face-centered cubic Au (111) grown on orthorhombic YF3 (010)
functional: r2SCAN+rVV10
shortest film–substrate distance: 2.68 Å
interface dipole potential step ΔV: 0.403 eV

cubic BaO (100) grown on cubic Cu3TaS4 (100)
functional: r2SCAN+rVV10
shortest film–substrate distance: 1.83 Å

hexagonal Zn (0001) grown on cubic HfO2 (111)
functional: r2SCAN+rVV10
shortest film–substrate distance: 2.07 Å
interface dipole potential step ΔV: 0.57 eV

cubic YB12 (111) grown on orthorhombic PbO (100)
functional: r2SCAN+rVV10
shortest film–substrate distance: 2.91 Å

tetragonal Cu2HgGeS4 (001) grown on rhombohedral LaAlO3 (01-12)
functional: r2SCAN+rVV10
shortest film–substrate distance: 1.88 Å

body-centered cubic Ra (110) grown on NaCl-type NaI (110)
functional: r2SCAN+rVV10
shortest film–substrate distance: 3.69 Å
interface dipole potential step ΔV: 0.03 eV

cubic HoTe (100) grown on cubic BaSnO3 (100)
functional: r2SCAN+rVV10
shortest film–substrate distance: 2.28 Å
interface dipole potential step ΔV: -1.17 eV